First-principles data

Task: estimate the r2SCAN result for ScIr3Sn2 [P6/mmm, no. 191].
Answer: density 12.12 g/cm³, energy above competing phases 155 meV/atom, cohesive energy 5.76 eV/atom and states at Fermi level 0.35 per eV per atom

Q: What does r2SCAN+rVV10 give for Mg2CdZn2S5 [I-4m2]?
A: The density is 3.47 g/cm³, the energy above competing phases is 36 meV/atom and the cohesive energy is 3.55 eV/atom.